monoclinic BiSe2 (C2/m), electron transport
functional: HSE06 + spin-orbit coupling
Seebeck coefficient at 600 K (doping 1e+18 per cm³): -523 μV/K
Seebeck coefficient at 600 K (doping 1e+19 per cm³): -334 μV/K
Seebeck coefficient at 600 K (doping 1e+20 per cm³): -181 μV/K
Seebeck coefficient at 600 K (doping 1e+21 per cm³): -60 μV/K

LiTlTcBr6 (P-31c)
functional: r²SCAN+rVV10
mean electron effective mass: 5.30 electron masses

tetragonal Be2GeSiP4 (I-4)
functional: r²SCAN+rVV10
density: 2.97 g/cm³
energy above competing phases: 0 meV/atom
cohesive energy: 4.25 eV/atom

orthorhombic ZnBaTe2O7 (Ama2), at 300 K
functional: DFT (r2SCAN)
median speed (heat carriers along the worst direction): 2.0 km/s
median lifetime (heat carriers along the worst direction): 31 ps

spinel MgRh2O4 (Fd-3m)
functional: hybrid DFT (HSE06)
computed least direct gap: 3.10 eV
computed band gap with spin-orbit coupling: 3.12 eV

PtIn2(111) on an AlSb(111)B substrate, fit 2
functional: r²SCAN+rVV10
shortest distance across: 2.56 Å
interface dipole: -1.31 eV

orthorhombic CoAgF4 (Cmmm)
functional: r²SCAN+U
electrons per atom (filled shells, Ag 4d): 9.9
band centre from the valence band top (filled shells, Ag 4d): -0.99 eV
electrons per atom (filled shells, Co 3d): 6.7
band centre from the valence band top (filled shells, Co 3d): -5.66 eV
electrons per atom (filled shells, F 2p): 5.7
band centre from the valence band top (filled shells, F 2p): -4.15 eV

1T-HfTe2 (P-3m1)
functional: r²SCAN+D3(BJ)
volume: 30.7 Å³ per atom

orthorhombic Ga2ScY (Amm2)
functional: DFT (r2SCAN)
elastic constant (C44): 42.4 GPa
elastic constant (C55): 48.5 GPa
elastic constant (C66): 77.6 GPa

Ba2Lu2O5 (P4/mmm)
functional: r²SCAN shifted to the HSE06 gap
onset of direct absorption at 1 per μm: 4.05 eV
computed onset above band gap: 0.62 eV
onset of direct absorption at 10 per μm: 4.99 eV
direct absorption at 589 nm: 0.00 per μm
efficiency of an ideal solar cell 0.5 μm thick by direct absorption: 0.1 %

orthorhombic ZrSe2 (Pbca)
functional: DFT (r2SCAN)
lowest optical phonon at the zone centre (negative if imaginary): 50.06 cm⁻¹

Nd3UO6Cl3 (P63/m)
functional: DFT (r2SCAN)
hole mass (in the ab plane): 1.4 m_e
hole mass (along c): 1.2 m_e

Ru5Ir (P-62m)
functional: PET-MAD-S 1.6 (machine-learned potential)
elastic constant C44: 130.8 GPa
Poisson's ratio (Hill average): 0.255
longitudinal speed of sound in a polycrystal: 5.796 km/s
transverse speed of sound in a polycrystal: 3.325 km/s
elastic Debye temperature: 460.2 K

Cs4Ce3NdS8 (R-3m)
functional: r²SCAN+rVV10
mean electron effective mass: 0.69 electron masses

tetragonal Ga2Rh2La (P4/nmm)
functional: DFT (r2SCAN)
states at the Fermi level per eV per atom of its element (La 5d): 0.52
states at the Fermi level per eV per atom of its element (La 4f): 0.073
states at the Fermi level per eV per atom of its element (Rh 4d): 0.35
states at the Fermi level per eV per atom of its element (Ga 4s): 0.052
states at the Fermi level per eV per atom of its element (Ga 4p): 0.37

triclinic SnScFe2O6 (P1)
functional: r²SCAN+U
formation energy: -2.27 eV per atom

triclinic C16H10AgClN4O6 (P-1)
functional: r²SCAN+rVV10
mean Bader basin volume (Ag): 22.6 Å³
mean Bader basin volume (C): 10.0 Å³
mean Bader basin volume (O): 16.7 Å³
mean Bader basin volume (N): 16.9 Å³
mean Bader basin volume (H): 5.0 Å³
mean Bader basin volume (Cl): 5.5 Å³

orthorhombic ZnNi3 (Cmmm)
functional: DFT (r2SCAN)
absorption of a small sphere in water (400 to 700 nm): 19 μm²/μm³
absorption of a small sphere in water (700 to 1350 nm): 3.9 μm²/μm³

VRh5Ir6 (Immm)
functional: DFT (r2SCAN)
permittivity at 633 nm (ε1): -28
permittivity at 633 nm (ε2): 42

tetragonal Cu2BiLaO2S2 (P4mm)
functional: DFT (r2SCAN)
field gradient Vzz (La): 0.94 ×10²¹ V/m²
field gradient's asymmetry (La): 0.00
quadrupole coupling size (La): 4.68 MHz
highest NQR line (La): 1.00 MHz
field gradient Vzz (Bi): -15.1 ×10²¹ V/m²
field gradient's asymmetry (Bi): 0.00

amorphous As2Se3
functional: r²SCAN+rVV10
remark: a learned potential made the glass
density: 4.42 g/cm³

monoclinic MnAg3Cl8 (C2/m)
functional: r²SCAN+U+rVV10
field gradient Vzz (Mn): 3.54 ×10²¹ V/m²
field gradient's asymmetry (Mn): 0.33
quadrupole coupling size (Mn): 28.2 MHz
highest NQR line (Mn): 8.29 MHz

Tl3UF7 (Cm)
functional: r²SCAN+U
nearest neighbours (U–F): 2.20 Å
nearest neighbours (Tl–F): 2.53 Å

Sc4Ga2O (P21/m)
functional: DFT (r2SCAN)
plasma frequency: 1.59 eV
rms Fermi velocity: 2.52 ×10⁵ m/s
resistivity times mean free path: 53.1 ×10⁻¹⁶ Ω m²
lowest plasma frequency: 0.98 eV
highest plasma frequency: 2.09 eV
resistivity times mean free path along best axis: 35.7 ×10⁻¹⁶ Ω m²